{"formula": "monoclinic Ba2SbGeAs", "sg": "P2_1/m, #11", "xc": "GGA-PBEsol", "unit cell volume [Å³]": 327.3, "number of formula units Z": 2, "volume per atom [Å³]": 32.73}
{"formula": "hexagonal BaCaAs2", "sg": "P-6m2, #187", "xc": "HSE12", "unit cell volume (4 atoms) [Å³]": 125.3, "volume per atom [Å³]": 31.34}
{"formula": "triclinic LaSc2NbS6", "sg": "P-1, #2", "xc": "r2SCAN+rVV10", "unit-cell volume [Å³]": 920.0, "number of formula units Z": 4}
{"formula": "monoclinic LaSb3F12", "sg": "Cm, #8", "xc": "r2SCAN+D3", "volume of the conventional unit cell (32 atoms) [Å³]": 465.0}
{"formula": "tetragonal MnFeZn4", "sg": "P4/mmm, #123", "xc": "SevenNet-l3i5 (machine-learned potential)", "unit-cell volume (Z = 1) [Å³]": 83.93}
{"formula": "Tm2S3", "sg": "Pnma", "xc": "r²SCAN", "volume of the unit cell [Å³]": 412.8, "number of formula units Z": 4, "volume per atom [Å³]": 20.64}
{"formula": "tetragonal NaGaI4", "sg": "I-4, #82", "xc": "GGA-PBEsol", "unit-cell volume (12 atoms) [Å³]": 532.3}
{"formula": "tetragonal Hf2ZrNb2N5", "sg": "I4mm, #107", "xc": "PET-OMAD-S (machine-learned potential)", "cell volume (20 atoms) [Å³]": 222.4, "volume per atom [Å³]": 11.12}